Simulation summary

crystal & space group & system & theory & remark & surface energy [J/m²] \\
\hline
orthorhombic Bi$_2$Rh$_2$Y & Pmmn, #59 & (010) surface, 4.7 Å film & DFT-r2SCAN & - & 0.73 \\
Cd6SSe4Te & C2 & (100) surface, 12.9 Å film & r²SCAN+SOC & doubtful: it includes the strain energy of another functional's geometry & 0.35 \\
monoclinic BiCsS$_4$Si & P2$_1$/c, #14 & (10$\bar{1}$) surface & r²SCAN+rVV10 & - & 0.30 \\
rhombohedral Al$_2$C$_3$N$_6$ & R$\bar{3}$c, #167 & (10$\bar{1}$0) surface & DFT-r2SCAN & - & 0.66 \\